Simulation summary

Task: estimate the PET-MAD-S 1.6 (machine-learned potential) result for CdAsP (space group C2, no. 5).
Answer: lowest optical phonon frequency at Γ (imaginary shown as negative) 58.48 cm⁻¹, orientation-averaged phonon thermal conductivity at room temperature 3.492 W/(m·K) and direction-averaged lattice contribution to the thermal conductivity at room temperature with every element isotopically pure 3.531 W/(m·K)

Q: What does PET-MAD-S 1.6 (machine-learned potential) give for La3O4At (space group P4/mmm, no. 123)?
A: The lowest optical phonon frequency at Γ (imaginary shown as negative) is 40.33 cm⁻¹.

Task: estimate the PBEsol result for Ag2In (space group Cmcm, no. 63) ((001) plane strained biaxially by +1.5%, remaining dimensions unchanged) (remark: doubtful: the k-mesh, or the interpolation on it, may be too coarse).
Answer: lowest optical phonon frequency at Γ (imaginary shown as negative) 62.29 cm⁻¹

Task: estimate the HSE06 result for Pt4Pd3In (space group I4/mmm, no. 139).
Answer: lowest optical phonon frequency at Γ (imaginary shown as negative) 73.59 cm⁻¹

Q: What does r2SCAN give for LaTi2Ga2 (space group I4/mmm, no. 139)?
A: The lowest optical phonon frequency at Γ (imaginary shown as negative) is 112.4 cm⁻¹.

Q: What does r2SCAN give for Ti2SiGe3 (space group P3m1, no. 156)?
A: The lowest optical phonon frequency at Γ (imaginary shown as negative) is -32.74 cm⁻¹.

Q: What does r2SCAN give for Sr2OBrI (space group C2/m, no. 12)?
A: The lowest optical phonon frequency at Γ (imaginary shown as negative) is 35.95 cm⁻¹, the average ε∞ is 3.077 and the directionally averaged long-wavelength refractive index is 1.754.

Q: What does PBEsol give for MoNi6Zn (space group P4/mmm, no. 123) (same cell size and shape as MoPd6Zn)?
A: The lowest optical phonon frequency at Γ (imaginary shown as negative) is 59.53 cm⁻¹.

Q: What does PBEsol give for PbHg3TeSe3 (space group Cm, no. 8)?
A: The lowest optical phonon frequency at Γ (imaginary shown as negative) is 22.21 cm⁻¹.

Q: What does SevenNet-0 (machine-learned potential) give for CsCdBiBr6 (space group P312, no. 149)?
A: The lowest optical phonon frequency at Γ (imaginary shown as negative) is 27.17 cm⁻¹.

Task: estimate the PET-MAD-S 1.6 (machine-learned potential) result for YAl12 (space group Fm-3m).
Answer: lowest optical phonon frequency at Γ (imaginary shown as negative) -53.70 cm⁻¹

Task: estimate the SevenNet-l3i5 (machine-learned potential) result for RbK2OCl (space group P4/mbm, no. 127).
Answer: lowest optical phonon frequency at Γ (imaginary shown as negative) 35.53 cm⁻¹